Simulation summary

[HSE06] HfTiO4 (space group P2/c), F on the O site, site 4g at 0.24 0.08 0.59 (remark: further charges may be stable): (0/+1) defect level above the top of the valence band = 3.76 eV, donor ionization energy (0/+1) = 1.06 eV